Computed values

* Pd9InSb2 (P4/mmm): DFT (r2SCAN) real part of the dielectric function at 633 nm -8.1, ε″(633 nm) 33
* LaInSnBi (Pmmm): r2SCAN+rVV10 real part of the dielectric function at 633 nm -13, ε″(633 nm) 17
* HfAg4Zn5 (P4/mmm): DFT (r2SCAN) real part of the dielectric function at 633 nm -14, ε″(633 nm) 7.3
* Ag4AuZn4 (I4/mmm): DFT (r2SCAN) real part of the dielectric function at 633 nm -16, ε″(633 nm) 12
* Ca2Pt5InAl2 (P4/mbm): DFT (r2SCAN) real part of the dielectric function at 633 nm -12, ε″(633 nm) 16
* ScCo4Si2 (P4_2/mnm): DFT (r2SCAN) real part of the dielectric function at 633 nm -3.9, ε″(633 nm) 27
* Rb2TlTeS (P2_1/m): r2SCAN+rVV10 real part of the dielectric function at 633 nm 4.7, ε″(633 nm) 1.1
* CaY5Ag4 (P4/mmm): DFT (r2SCAN) real part of the dielectric function at 633 nm -5.6, ε″(633 nm) 7.1